1. YNi3Rh2 (Cmmm): r²SCAN shortest Ni–Ni bond length 2.39 Å, minimum Ni–Rh interatomic distance 2.48 Å, minimum Y–Ni interatomic distance 2.91 Å
2. sodium terbium sulfide NaTbS<sub>2</sub> (R-3m, No. 166), (11-20) face, 4.0 Å thick: PBEsol+SOC surface ionization potential (IP) 4.2 eV
3. Ba-Pt-Cu-Al compound Ba<sub>2</sub>PtCuAl<sub>4</sub> (Amm2, No. 38): r²SCAN formation energy -0.6 eV/atom
4. SrRhGeN (P4/nmm, No. 129): r²SCAN imaginary dielectric function ε<sub>2</sub> (interband only) at 0.5 eV 48, imaginary dielectric function ε<sub>2</sub> (interband only) at 0.75 eV 26, imaginary dielectric function ε<sub>2</sub> (interband only) at 1 eV 7.5, imaginary dielectric function ε<sub>2</sub> (interband only) at 1.25 eV 4.7, imaginary dielectric function ε<sub>2</sub> (interband only) at 1.5 eV 8.4, imaginary dielectric function ε<sub>2</sub> (interband only) at 2 eV 12
5. Sc-Mg-Ga compound Sc<sub>5</sub>Mg<sub>4</sub>Ga (P4/mmm, No. 123): r²SCAN Sc-3d N(E<sub>F</sub>) per eV per Sc atom 1.21, Ga-4s N(E<sub>F</sub>) per eV per Ga atom 0.017, Ga-4p N(E<sub>F</sub>) per eV per Ga atom 0.25
6. Ba3Y2O6 (I4/mmm), Ba vacancy, site 4e at 0 0 0.18: r2SCAN with HSE06 band edges (remark: further charges may be stable) zero-phonon energy for electron capture at a centre of charge -1 3.27 eV, Franck–Condon relaxation energy on electron trapping by the -1 charge state 0.98 eV, mean phonon energy of the q → q − 1 electron-capture transition with q = -1 42 meV, lower-bound Huang-Rhys factor for capture of an electron by the defect with charge -1 23.2, classical electron capture barrier ΔE<sub>b</sub> (initial charge -1) 1.34 eV, emission peak energy for radiative electron capture in charge state -1 2.29 eV
7. Ce<sub>2</sub>Br<sub>2</sub>Cl<sub>3</sub> (C2/m, No. 12): r2SCAN+U shifted to the HSE06 gap refractive index n (λ → ∞) 2.36, optical dielectric constant 5.59, index of refraction n for 589 nm light 1.92, birefringence Δn at long wavelengths 0.856, birefringence (λ = 589 nm) 0.724, direct absorption onset at α = 1 μm⁻¹ 1.15 eV
8. Sr-Sc-Bi compound SrScBi (I4/mmm, No. 139): r2SCAN+rVV10 total magnetic moment per atom 0.3 μB/atom
9. strontium lead selenide SrPb<sub>4</sub>Se<sub>5</sub> (I4/m, No. 87), temperature: 600, bands: hse06, carriers: holes, doping: 19: derived from AMSET without the carriers' screening of phonons (r2SCAN's bands fitted to HSE06's, with spin-orbit coupling), and from the phonons' Boltzmann equation (r2SCAN+rVV10) dimensionless figure of merit at 600 K, optimized over hole concentration, with the phonon thermal conductivity scaled from 300 K 0.99
10. praseodymium nickel phosphide PrNiP (P6<sub>3</sub>/mmc, No. 194): r²SCAN unscreened intraband plasma energy 3.07 eV, lowest of the three principal unscreened plasma energies 1.84 eV, lowest plasmon excitation energy 15.82 eV, total solar absorptance of an opaque surface 54 %, light transmittance τ<sub>v</sub> of a 10 nm layer 44 %, width of the energy range where the principal components of Re ε differ in sign 0.00 eV
11. lanthanum nickel rhodium antimonide La<sub>2</sub>NiRh<sub>4</sub>Sb<sub>3</sub> (P-4m2, No. 115): r²SCAN minimum Ni–Rh interatomic distance 2.56 Å, minimum Rh–Sb interatomic distance 2.56 Å, minimum La–Rh interatomic distance 3.34 Å
12. K5(AsO4)F2 (Amm2): r²SCAN minimum As–O interatomic distance 1.70 Å, minimum K–F interatomic distance 2.59 Å, minimum K–O interatomic distance 2.59 Å
13. AgCu(SeO4)2 (P-1): r2SCAN+U V<sub>zz</sub>(Ag) -10.1 ×10²¹ V/m², electric field gradient asymmetry η at the silver nucleus 0.16, V<sub>zz</sub>(Cu) -19.5 ×10²¹ V/m², electric field gradient asymmetry η at the copper nucleus 0.07, Cu quadrupolar coupling constant C<sub>Q</sub> (absolute value) 104 MHz, highest ν<sub>NQR</sub>(Cu) 52.0 MHz
14. Cs2PdAuO4 (Amm2): r²SCAN total magnetic moment per atom 0.1 μB/atom
15. Sr-Ir-Ga compound Sr<sub>3</sub>Ir<sub>2</sub>Ga<sub>4</sub> (C2/m, No. 12): r²SCAN average Bader volume of Sr 19.8 Å3, average Bader volume of Ir 29.5 Å3, average Bader volume of Ga 23.7 Å3
16. Ca-La-Rh compound Ca<sub>2</sub>LaRh<sub>2</sub> (Immm, No. 71): r²SCAN R at λ = 450 nm 53 %, R at λ = 550 nm 54 %, R at λ = 633 nm 48 %, R at λ = 650 nm 48 %
17. Rh-Cu compound Rh<sub>2</sub>Cu<sub>5</sub> (C2/c, No. 15): r2SCAN+D3(BJ) density of states within about 0.4 eV of the Fermi energy 0.895 states/eV per atom
18. actinium silver sulfide AcAgS<sub>2</sub> (P-42<sub>1</sub>m, No. 113): r2SCAN+rVV10 in-plane (ab) electron effective mass 0.34 m₀, effective electron mass in the c direction 0.30 m₀
19. barium thulium ruthenium oxide Ba<sub>2</sub>TmRuO<sub>6</sub> (Fm-3m, No. 225): r²SCAN V<sub>zz</sub>(Ba) 0.183 ×10²¹ V/m², electric field gradient asymmetry η at the barium nucleus 0.00, Ba quadrupolar coupling constant C<sub>Q</sub> (absolute value) 1.05 MHz, highest ν<sub>NQR</sub>(Ba) 0.523 MHz, V<sub>zz</sub>(Ru) 0.00 ×10²¹ V/m², V<sub>zz</sub>(O) 5.40 ×10²¹ V/m²
20. zirconium beryllium hydride Zr<sub>2</sub>Be<sub>4</sub>H<sub>3</sub> (Pm, No. 6): r²SCAN average volume per atom 9 Å^3/atom
21. Al<sub>3</sub>SiCP<sub>2</sub>N (Cm, No. 8): MACE-MPA-0 (machine-learned potential) formation energy -0.4 eV/atom
22. Ba5PN5 (C2/m): r²SCAN percent expansion of the a axis for 1% volume expansion 0.23, percentage b-axis strain at 1% volumetric strain 0.15, percent change in lattice parameter c per 1% change in volume 0.59
23. NaNbS6 (Cc): r²SCAN centroid of the Na-projected phonon DOS 112 cm^-1, centroid of the Nb-projected phonon DOS 216 cm^-1, centroid of the S-projected phonon DOS 256 cm^-1
24. Mo<sub>3</sub>VS<sub>2</sub>Se<sub>6</sub> (P3m1, No. 156): rev-vdW-DF2 calculated VBM–CBM gap 0.0 eV
25. BeB<sub>2</sub>C<sub>2</sub> (Pmmn, No. 59), 600 K: r²SCAN cubic anharmonic force as a percentage of the harmonic force at classical thermal displacements 15, 100 × τ<sub>4ph</sub>⁻¹/τ<sub>total</sub>⁻¹ for heat-carrying modes 8, percentage of lattice thermal conductivity from wave-like tunnelling 3
26. potassium strontium plutonium oxide K<sub>3</sub>Sr<sub>2</sub>PuO<sub>6</sub> (C2/m, No. 12): r2SCAN+U K 3p orbital occupancy per atom 6.0, band center ε_3p − E<sub>VBM</sub> of occupied K states -12.95 eV, Pu 6d orbital occupancy per atom 1.6, band center ε_6d − E<sub>VBM</sub> of occupied Pu states -2.59 eV, Pu 5f orbital occupancy per atom 4.6, band center ε_5f − E<sub>VBM</sub> of occupied Pu states -1.48 eV
27. K<sub>2</sub>(H<sub>6</sub>TeO<sub>6</sub>)(SeO<sub>4</sub>) (C2/c, No. 15): r²SCAN formation energy relative to the convex hull 0.0 meV/atom, E<sub>coh</sub> 3.67 eV/atom, crystal density 3.04 g/cm³, spin-orbit-corrected formation energy per atom -1.222 eV/atom
28. yttrium palladium gold silicide YPdAuSi<sub>2</sub> (I-4m2, No. 119): r²SCAN ħω_p,a 5.0 eV, plasma energy along the c axis 6.3 eV
29. gadolinium tin oxide Gd<sub>3</sub>SnO (Pm-3m, No. 221): r²SCAN crystal density 8.90 g/cm³
30. lithium thallium protactinium selenide Li<sub>3</sub>TlPa<sub>2</sub>Se<sub>6</sub> (C2/m, No. 12): r2SCAN+rVV10 size of the spin moment per protactinium atom with spin-orbit interaction included 0.85 μ_B
31. AgNbO3 (Cmcm): r²SCAN (remark: has imaginary modes; without LO-TO splitting) highest-frequency Γ mode without LO–TO splitting 889 cm^-1
32. Sr4YZn5 (P4/mmm): r²SCAN density of states at the Fermi level 0.70 per eV per atom